Simulation summary

1. MnNbB<sub>3</sub> (space group Cmcm): phonons alone in PBEsol, with the spins held in order, at 300 K electron MFP for e-ph scattering ℓ<sub>e</sub>-ph(300 K) 10.5 nm, ρ<sub>ph</sub>(300 K) 21.57 uOhm cm
2. Fe3Co4 (space group R-3): phonons alone in PBEsol, with the spins held in order, at 300 K electron MFP for e-ph scattering ℓ<sub>e</sub>-ph(300 K) 57.8 nm, ρ<sub>ph</sub>(300 K) 2.76 uOhm cm